First-principles data

Li₄LuSc₃Te₈ (C2/m, No. 12)
functional: r2SCAN meta-GGA
conventional cell volume: 837.9 Å³
number of atoms in the cell: 32

CuMg₂InS₄ (Pmn2₁, No. 31)
functional: r2SCAN meta-GGA
conventional cell volume (Z = 2): 352.5 Å³
volume per atom: 22.03 Å³

VCrC (P2₁2₁2, No. 18)
functional: GGA-PBE
conventional cell volume: 124.1 Å³
number of atoms in the cell: 12
volume per atom: 10.34 Å³

AgTi₄ (I4/mmm, No. 139)
functional: r2SCAN meta-GGA
conventional cell volume: 171.9 Å³
number of atoms in the cell: 10

ScSbSe₂Te (R3m, No. 160)
functional: r²SCAN+rVV10
conventional cell volume (hexagonal axes, 15 atoms): 410.1 Å³
volume per atom: 27.34 Å³

Tl₂ErBiS₄ (P2/m, No. 10)
functional: r²SCAN+rVV10
conventional cell volume (8 atoms): 207.9 Å³

Ho₄O₅Cl₂ (R3̄m, No. 166)
functional: r²SCAN+D4
conventional cell volume (hexagonal axes): 534.6 Å³
number of formula units Z: 3

RbScS2 (R3m)
functional: r²SCAN+rVV10
conventional cell volume (hexagonal axes): 288.6 Å³
number of atoms in the cell: 12

Sr₄Sn₂MoO₁₀ (P2₁/c, No. 14)
functional: r2SCAN meta-GGA
conventional cell volume (Z = 2): 467.2 Å³
volume per atom: 13.74 Å³

Nb₄CN₃ (P2/m, No. 10)
functional: r2SCAN meta-GGA
conventional cell volume (Z = 1): 86.13 Å³

NbTaC2 (P4/mmm)
functional: optB88-vdW
conventional cell volume (4 atoms): 45.20 Å³
volume per atom: 11.30 Å³

Zn₃RuO₅ (Pmn2₁, No. 31)
functional: r2SCAN meta-GGA
conventional cell volume (36 atoms): 407.5 Å³

TiGeSi (Cmcm, No. 63)
functional: r2SCAN meta-GGA
conventional cell volume (12 atoms): 181.7 Å³

zircon LuVO₄
functional: r2SCAN meta-GGA
conventional cell volume (24 atoms): 306.0 Å³

ZrNb₃O₆ (R3̄, No. 148)
functional: GGA-PBEsol
conventional cell volume (hexagonal axes): 828.8 Å³
number of atoms in the cell: 60

zinc-blende CdS (F-43m)
functional: PET-OMat-S+D3(BJ) (machine-learned potential)
conventional cell volume: 201.5 Å³
number of atoms in the cell: 8